First-principles data

Within r²SCAN, NbPt12Ga3 (P4/mmm, tetragonal) is found to have a field gradient Vzz (Nb) of 1.13 ×10²¹ V/m², a field gradient's asymmetry (Nb) of 0.00, a quadrupole coupling size (Nb) of 8.74 MHz and a highest NQR line (Nb) of 1.46 MHz. Within r²SCAN, Zr3MoC4 (R-3m) is found to have a magnetic moment of 0.00 μB/atom. Within r2SCAN+rVV10, SnBi6Sb2Se (Imm2, orthorhombic) is found to have a transmittance of daylight through a film 10 nm thick of 12 %, a plasmonic quality −ε1/ε2 at 633 nm of 0.49, a reflectance at 633 nm of 76 %, a contrast of the reflectance between polarisations at 633 nm of 12 points, a mean ε2 of the transitions between bands from 800 to 2500 nm of 71.9 and a mean absorption of a small sphere in water from 700 to 1350 nm of 1.7 μm² per μm³. LuNaSSe (R-3m) was studied in r2SCANh, where its computed band gap equals 3.41 eV. Within r²SCAN, a random mixed crystal of Nb0.75Ti2.25B4 (Immm, orthorhombic) is found to have a formation energy of -0.98 eV/atom. Within r2SCAN with HSE06 band edges, a S vacancy in Cu2ZnIn2S5 (Cm, monoclinic) (site 2a at 0.5 0 0.77, in the growth that favours it most) (remark: further charges may be stable) is found to have a formation energy with Fermi level at valence band top (charge +2) of 1.17 eV and a formation energy with Fermi level at valence band top (charge 0) of 1.35 eV. Within r2SCAN+U, CuFe2(PO4)3 (R-3c, rhombohedral) is found to have a computed least direct gap of 0.43 eV. Within r²SCAN, Sr4ZrTi3O12 (P4/mmm) is found to have an electron mass (in the ab plane) of 0.47 m_e. Within r²SCAN, Ta2Pd9Sn (P4/mmm) is found to have a reflectance (450 nm) of 59 %, a reflectance (550 nm) of 62 %, a reflectance (633 nm) of 61 % and a reflectance (650 nm) of 61 %. Within r²SCAN, Ag2S (Cmcm, orthorhombic) is found to have a density of 6.73 g/cm³, an energy above competing phases of -46 meV/atom and a cohesive energy of 3.02 eV/atom. As measured, Ag2S (P21/c) has a cohesive energy of 3.03 eV per atom (heats of formation). As measured, Ag2S (beta) has a density of 7.32 g/cm³ (298 K). Within GGA-PBEsol, In2Al2PAs3 (R3m) is found to have a lowest optical phonon at the zone centre (negative if imaginary) of 41.95 cm⁻¹. Within r2SCAN with HSE06 band edges, Sb on Ag's site in alpha-AgSbS2 (C2/c) (site 4e at 0 0.49 0.25) is found to have a unpaired electrons (charge +2) of 0.00, a unpaired electrons (charge 0) of 0.00, a unpaired electrons (charge -1) of 1 and a unpaired electrons (charge -2) of 0.00. Within r²SCAN, Ni8Te (I4/mmm) is found to have a bulk modulus of 188 GPa. Na3Ho3HfS8 (R-3m) was studied in HSE06 (remark: 4f levels left out), where its computed band gap equals 2.86 eV. Within HSE06+D3(BJ), La3InTe6 (R3m, rhombohedral) is found to have a computed band gap of 0.97 eV. O vacancy in InGaO3 (R-3) was studied in HSE06 (remark: further charges may be stable), where its transition level above valence band (+2/+1) equals 2.80 eV, its transition level below conduction band (+2/+1) equals 0.62 eV, its transition level above valence band (+1/0) equals 2.82 eV and its transition level below conduction band (+1/0) equals 0.60 eV. ordered Cd0.5Zn0.5I2 (I4_1cd, tetragonal) was studied in r²SCAN, where its density equals 4.50 g/cm³, its energy above competing phases equals 4 meV/atom and its cohesive energy equals 1.98 eV/atom. a Sr2Pd3Ge(0001) slab (R-3m, rhombohedral) (half a plane of Ge termination above Sr) was studied in r²SCAN, where its surface energy equals 0.65 J/m2. C16H13FO2S (P-1, triclinic) was studied in r2SCAN+rVV10, where its electrons per atom (filled shells, S 3p) equals 2.8, its band centre from the valence band top (filled shells, S 3p) equals -5.26 eV, its electrons per atom (filled shells, F 2p) equals 5.3 and its band centre from the valence band top (filled shells, F 2p) equals -6.16 eV. Within r2SCAN+rVV10 with HSE06 band edges, antisite P on the Zn sublattice in Sr2ZnP2 (Ibam, orthorhombic) (in the growth that favours it most) (remark: further charges may be stable) is found to have a formation energy with Fermi level in mid gap of 1.96 eV. BePo (F-43m) was studied in HSE06+D3, where its magnetic moment equals 0.00 μB/atom. a TiGe2O6(211) slab (P4_2/mnm, tetragonal) was studied in r²SCAN, where its surface energy equals 1.03 J/m2. Within GFN1-xTB (tight binding), ordered Sn0.4Si0.6 (Imm2, orthorhombic) is found to have a volume of 26.0 Å³/atom. a Ba2Re6S11(10-14) slab (R-3c, rhombohedral) (S termination above S, Re and S, from the bulk band edges) was studied in HSE06, where its surface ionization energy equals 4.81 eV.